DFT results

r2SCAN run on FeMg2Al3Ga3 in P-62m finished: average volume per atom = 17 Å³ per atom
r²SCAN + SOC run on BeO2H2 in P4_12_12, tetragonal finished: magnitude of the valence-band spin splitting = 6 meV, conduction band spin-splitting energy = 0.00 meV
r2SCAN run on FeW4V5 in P4/mmm, tetragonal finished: spontaneous magnetization = 0.030 T, DOS spin polarization at E_F = 7 %
r2SCAN run on pyrochlore Sn2Tb2O7, at 300 kelvin finished: median phonon mean free path for heat conduction = 39 nm, thermal-conductivity-weighted median phonon group velocity = 3.3 km s⁻¹, median lifetime of heat-carrying phonons = 10 ps
r²SCAN+rVV10 run on WAg2S4 in I-42m, tetragonal finished: electron effective mass for density of states calculations = 2.9 m_e, effective density of states in the conduction band at 300 K = 1.2e+20 cm^-3, splitting between the lowest and second-lowest conduction bands = 0.00 eV, effective mass (holes) = 1.2 m_e, valence band DOS mass = 3.3 m_e, valence band effective density of states N_v at 300 K = 1.5e+20 cm^-3
r²SCAN with HSE06 band edges run on scheelite-type VYO4, Si_{V} defect (remark: further charges may be stable) finished: N_unpaired (q = +1) = 0.00, N_unpaired (q = 0) = 1, N_unpaired (q = -1) = 0.00
r2SCAN run on Sc2Pt2Al in Immm finished: elastic constant C11 = 234 GPa, elastic constant C12 = 93.5 GPa, elastic constant C13 = 113 GPa, elastic constant C22 = 331 GPa, elastic constant C23 = 65.0 GPa, elastic constant C33 = 183 GPa
r²SCAN+DMFT at 600 K with a fixed double counting run on AlMn3Hf2 in R-3m, rhombohedral, double counting: fixed, kelvin: 600 finished: proportion of states on the magnetic ions at the poorer edge of the DMFT band gap, defined as 0 if the gap is absent or set by a broad band = 0.00 %
r2SCAN run on LaPdGa3 in Cmcm finished: La 5d partial density of states at the Fermi level per eV per La atom = 0.68, La 4f partial density of states at the Fermi level per eV per La atom = 0.11, Pd 4d partial density of states at the Fermi level per eV per Pd atom = 0.25, Ga 4s partial density of states at the Fermi level per eV per Ga atom = 0.045, Ga 4p partial density of states at the Fermi level per eV per Ga atom = 0.27
r2SCAN run on Sr5Zn2Sn in I4/mcm finished: total spin magnetic moment with spin-orbit coupling = 0.89 μB per formula unit
r2SCAN run on crystalline MoAlN2 on amorphous HfSiO4 with 2 O/nm² between them (remark: a learned potential made the glass) finished: electrode work function (WF) after interface cleavage = 4.475 eV, unrelaxed work of separation = 2.441 J/m^2
r2SCAN run on Ti3WP6O24 in R3, rhombohedral (remark: without LO-TO splitting) finished: highest Γ-point phonon frequency = 1280 cm⁻¹